Calculated properties

Ni3PdIn4 [Im-3m, #229]
functional: MACE-MPA-0 (machine-learned potential)
remark: without LO-TO splitting
maximum zone-center phonon frequency (no LO-TO splitting): 194 cm⁻¹

Ca3Ir4Ge13 [Pm-3n]
functional: DFT (r2SCAN)
volume per atom: 18 Å³/atom

Bi3O4At [P4/mmm]
functional: DFT (r2SCAN)
energy above the hull (EAH): 26 meV atom⁻¹
crystal density: 9.47 g/cm3
SOC-corrected formation energy: -0.973 eV per atom

Sn6Ge5Pb [P3m1, #156]
functional: DFT (r2SCAN)
crystal density: 5.824 g/cm3
average nearest-neighbor distance: 2.666 Å
cell parameter a: 4.393 Å
length of lattice vector c: 21.89 Å
Pb-site bond length averaged over the 4 nearest neighbours: 2.851 Å

TaCrAlC [P-6m2, #187], neutral vacancy on the chromium sublattice (VCr), simulation box of 32 atoms
functional: DFT (r2SCAN)
density of states N(E) averaged over approximately EF ± 0.4 eV: 0.394 states/eV per atom
near-EF spin polarization: 7.93 %
maximum site-projected spin moment: 2.016 μ_B

cesium peroxide [Immm, #71], nitrogen-on-oxygen substitution (NO)
functional: hybrid DFT (HSE06)
E(0/1+) - E_VBM: 0.74 eV
E_CBM - E(0/1+): 2.49 eV
E(1-/0) - E_VBM: 3.00 eV
E_CBM - E(1-/0): 0.23 eV

Na5AsSe4Br2 [Amm2], gap: G0W0, wavelength: 589, thickness: 500
functional: an independent-particle absorption spectrum (r2SCAN, shifted to G0W0's gap)
calculated optical absorption edge minus bandgap: 0.50 eV
index of refraction n for 589 nm light: 1.96
Δn(589 nm): 0.060

Fe6Si [R-3m, #166]
functional: DFT (PBEsol)
300 K current-weighted mean free path of conduction electrons: 5.5 nm
spin polarisation of the current towards the majority spin: 18 %

(10-11)-oriented Zr3C surface [R-3m, #166], top layer Zr, then Zr and C
functional: DFT (r2SCAN)
E_vac − EF: 3.6 eV

barium indate [Ima2, #46], potassium-on-barium substitution (KBa)
functional: r2SCAN with HSE06 band edges
remark: further charges may be stable
E(1-/0) - E_VBM: 0.29 eV
E_CBM - E(1-/0): 1.89 eV

ScMg2Rh3 [P4/mmm]
functional: DFT (r2SCAN)
B0: 134 GPa

C16H16N2O2S [P-1, #2]
functional: r2SCAN+rVV10
number of 2p electrons per nitrogen atom in filled states: 3.6
band center ε_2p − E_VBM of occupied N states: -6.47 eV
number of 3p electrons per sulfur atom in filled states: 4.4
band center ε_3p − E_VBM of occupied S states: -1.48 eV

nickel germanate [Fd-3m, #227], under 16 GPa
functional: PBEsol+SOC
maximum site-projected spin moment: 1.533 μ_B
largest orbital moment magnitude on any atom: 0.131 μ_B
observed: Ni2GeO4 (cubic, Fd-3m) at ambient pressure: ordered moment 2.2 μB (for Ni, 4.2 K)

R-3m Ca2PI(10-14) on Pm-3m SrTiO3(100)
functional: r2SCAN+rVV10
work of interfacial separation: 0.96 J m-2
shortest interatomic distance across the interface: 2.31 Å
potential step due to the interface dipole: -0.17 eV

ordered MgSnP1.5As0.5 [C2, #5]
functional: hybrid DFT (HSE06)
calculated smallest valence-to-conduction band gap at the same k-point: 1.886 eV
arithmetic mean of the Voigt and Reuss shear moduli: 28.75 GPa
E_VRH: 74.49 GPa
isotropic Poisson ratio (VRH): 0.296
polycrystalline longitudinal elastic wave velocity vl: 5.186 km/s
S-wave velocity of the polycrystalline material: 2.794 km/s

YTiSi [P4/nmm, #129], neutral vacancy on the silicon sublattice (VSi), silicon-rich environment
functional: DFT (r2SCAN)
defect formation enthalpy ΔHf: 3.3 eV